Simulation summary

Compound, Space group, Functional, Volume-normalized absorption cross section of a small nanosphere in water (400–700 nm) [μm²/μm³], Volume-normalized absorption cross section of a small nanosphere in water (700–1350 nm) [μm²/μm³]
ordered Ba₀.₅Sr₀.₅RhGe, P4mm, r2SCAN+rVV10, 21, 7.6